{"formula": "Ti₄CrGa₃ intermetallic", "sg": "I4/mmm, tetragonal", "xc": "r2SCAN", "volume of the conventional unit cell [Å³]": 240.2, "number of formula units Z": 2, "volume per atom [Å³]": 15.01}
{"formula": "Au₄Sc₂HgAgSi₄", "sg": "Imm2, orthorhombic", "xc": "r2SCAN+SOC", "unit cell volume (Z = 2) [Å³]": 429.8}